DFT results

* chalcopyrite MgGeAs₂: r2SCAN cell volume 394.2 Å³, number of formula units Z 4
* SnSi₅ (I4̄m2): r2SCAN volume of the conventional unit cell (Z = 2) 267.6 Å³